{"formula": "C2GeSi9", "sg": "P3m1", "xc": "GFN1-xTB (tight binding)", "shear modulus (Hill average) [GPa]": 21.43, "Young's modulus (Hill average) [GPa]": 59.69, "elastic constant C11 [GPa]": 118.5, "elastic constant C12 [GPa]": 90.74, "elastic constant C13 [GPa]": 52.48, "elastic constant C33 [GPa]": 214.4}
{"formula": "Al3P2Sb", "sg": "Imm2", "xc": "DFT (r2SCAN)", "shear modulus (Hill average) [GPa]": 44.43, "Young's modulus (Hill average) [GPa]": 111.7, "Poisson's ratio (Hill average)": 0.257, "Vickers hardness (empirical estimate) [GPa]": 6.709, "longitudinal speed of sound in a polycrystal [km/s]": 6.553}
{"formula": "CaZrRhAl", "sg": "F-43m", "xc": "DFT-PBEsol", "shear modulus (Hill average) [GPa]": 43.87, "Young's modulus (Hill average) [GPa]": 116.3, "elastic constant C11 [GPa]": 162.0, "elastic constant C12 [GPa]": 85.19, "elastic constant C44 [GPa]": 47.96}
{"formula": "In2Ga5PBi6", "sg": "R3m", "xc": "PET-OMAD-S (machine-learned potential)", "shear modulus (Hill average) [GPa]": 15.78, "Young's modulus (Hill average) [GPa]": 41.87, "elastic constant C11 [GPa]": 60.40, "elastic constant C12 [GPa]": 29.09, "elastic constant C13 [GPa]": 27.22, "elastic constant C33 [GPa]": 76.44}
{"formula": "Y5ScIn2O2", "sg": "Amm2", "xc": "MACE-MPA-0 (machine-learned potential)", "shear modulus (Hill average) [GPa]": 37.10, "Young's modulus (Hill average) [GPa]": 93.90, "Poisson's ratio (Hill average)": 0.265, "longitudinal speed of sound in a polycrystal [km/s]": 4.531, "transverse speed of sound in a polycrystal [km/s]": 2.560, "elastic Debye temperature [K]": 302.4}
{"formula": "Ga2TaPO8", "sg": "Cmmm", "case": "at 6 GPa", "xc": "DFT-PBEsol", "shear modulus (Hill average) [GPa]": 118.9, "Young's modulus (Hill average) [GPa]": 308.4, "Poisson's ratio (Hill average)": 0.297, "longitudinal speed of sound in a polycrystal [km/s]": 7.675, "transverse speed of sound in a polycrystal [km/s]": 4.121}
{"formula": "TaV3Cu2", "sg": "P-1", "xc": "PET-OMAD-S (machine-learned potential)", "shear modulus (Hill average) [GPa]": 51.77, "Young's modulus (Hill average) [GPa]": 140.9, "highest zone-centre vibration of the computed cell [cm⁻¹]": 295.1, "energy relative to the Amm2 order [meV/atom]": 2.257, "Poisson's ratio (Hill average)": 0.361, "longitudinal speed of sound in a polycrystal [km/s]": 4.974}
{"formula": "MgZnGeO4", "sg": "Cm", "xc": "MACE-MPA-0+D3(BJ) (machine-learned potential)", "shear modulus (Hill average) [GPa]": 57.94, "Young's modulus (Hill average) [GPa]": 153.8, "Poisson's ratio (Hill average)": 0.328, "longitudinal speed of sound in a polycrystal [km/s]": 6.930, "transverse speed of sound in a polycrystal [km/s]": 3.509, "elastic Debye temperature [K]": 520.2}
{"formula": "Y2Ir6Al", "sg": "C2/m", "xc": "MACE-MPA-0 (machine-learned potential)", "shear modulus (Hill average) [GPa]": 60.74, "Young's modulus (Hill average) [GPa]": 162.3, "Poisson's ratio (Hill average)": 0.336, "longitudinal speed of sound in a polycrystal [km/s]": 4.180, "transverse speed of sound in a polycrystal [km/s]": 2.077, "elastic Debye temperature [K]": 265.8}
{"formula": "Co4PtCu", "sg": "P-6", "xc": "DFT-PBEsol", "shear modulus (Hill average) [GPa]": 90.86, "Young's modulus (Hill average) [GPa]": 241.0, "elastic constant C11 [GPa]": 367.6, "elastic constant C12 [GPa]": 201.4, "elastic constant C13 [GPa]": 134.6, "elastic constant C33 [GPa]": 404.2}
{"formula": "In4Al2NSb3As2", "sg": "Pm", "xc": "PET-OMat-S (machine-learned potential)", "shear modulus (Hill average) [GPa]": 24.24, "Young's modulus (Hill average) [GPa]": 62.46, "highest zone-centre vibration of the computed cell [cm⁻¹]": 463.0, "energy of mixing from In4Al2NSb5 and In4Al2NAs5 in the Pm structure [meV/atom]": -0.373, "Poisson's ratio (Hill average)": 0.288, "longitudinal speed of sound in a polycrystal [km/s]": 3.969}
{"formula": "K2RuO2F4", "sg": "C2/m", "xc": "MACE-MPA-0 (machine-learned potential)", "shear modulus (Hill average) [GPa]": 14.43, "Young's modulus (Hill average) [GPa]": 36.10, "Poisson's ratio (Hill average)": 0.251, "longitudinal speed of sound in a polycrystal [km/s]": 3.649, "transverse speed of sound in a polycrystal [km/s]": 2.104, "elastic Debye temperature [K]": 274.5}
{"formula": "Y2TeS", "sg": "P63/mmc", "xc": "PET-MAD-S 1.6 (machine-learned potential)", "shear modulus (Hill average) [GPa]": 42.88, "Young's modulus (Hill average) [GPa]": 107.0, "elastic constant C11 [GPa]": 113.6, "elastic constant C12 [GPa]": 43.01, "elastic constant C13 [GPa]": 51.30, "elastic constant C33 [GPa]": 119.6}
{"formula": "ZrUS2Se2", "sg": "Pmn21", "xc": "MACE-MPA-0 (machine-learned potential)", "shear modulus (Hill average) [GPa]": 41.46, "Young's modulus (Hill average) [GPa]": 109.0, "highest zone-centre vibration of the computed cell [cm⁻¹]": 287.6, "energy of mixing from USSe and ZrSSe in the Pnma structure [meV/atom]": 29.69, "Poisson's ratio (Hill average)": 0.314, "longitudinal speed of sound in a polycrystal [km/s]": 4.496}
{"formula": "Co7Ge", "sg": "Fm-3m", "xc": "MACE-MPA-0 (machine-learned potential)", "shear modulus (Hill average) [GPa]": 86.16, "Young's modulus (Hill average) [GPa]": 225.9, "elastic constant C11 [GPa]": 265.0, "elastic constant C12 [GPa]": 166.7, "elastic constant C44 [GPa]": 125.4, "Poisson's ratio (Hill average)": 0.311}
{"formula": "C5H3Cl2HgI2P", "sg": "C2/c", "xc": "MACE-MPA-0+D3(BJ) (machine-learned potential)", "shear modulus (Hill average) [GPa]": 3.67, "Young's modulus (Hill average) [GPa]": 9.71, "Poisson's ratio (Hill average)": 0.325}